- SrRh2B2 in Fddd: r2SCAN + SOC (remark: The undoped crystal's own electrons and holes change the coefficient by 10 μV/K or more up to 10²¹ per cm³ at 300 K, up to 10²¹ at 600 K and up to 10²¹ at 900 K, and the second set's often at heavier doping and lower temperature too. Those values hang on the overlap, and on giving electrons and holes the same relaxation time. r2SCAN can close a real gap. HSE06 gives these bands no gap) σ/τ at zero doping and T = 300 K 100 ×10¹⁸ per Ω m s, σ/τ at zero doping and T = 600 K 110 ×10¹⁸ per Ω m s, σ/τ at zero doping and T = 900 K 110 ×10¹⁸ per Ω m s
- LaGe3 in R-3m: r2SCAN reflectance (λ = 450 nm) 60 %, reflectance (λ = 550 nm) 61 %, reflectance (λ = 633 nm) 62 %, reflectance (λ = 650 nm) 62 %